Calculated properties

rhombohedral LiYS$_{2}$ (#166) by PET-OMAD-S (machine-learned potential) → Voigt–Reuss–Hill shear modulus 31.04 GPa, aggregate Young's modulus Y (VRH) 77.45 GPa, frequency of the highest optical mode at Γ in the computed cell 303.8 cm^-1, Poisson's ratio (Voigt–Reuss–Hill average) 0.248, v$_{L}$ (polycrystal) 5.225 km/s, transverse sound velocity v$_{t}$ of the polycrystalline aggregate 3.026 km/s
Ac2Sn2O7 (Imma) by r2SCAN → calculated density 8.23 g/cm³, signed distance to the hull of all other phases (positive above) 35 meV/atom, cohesive energy 5.77 eV per atom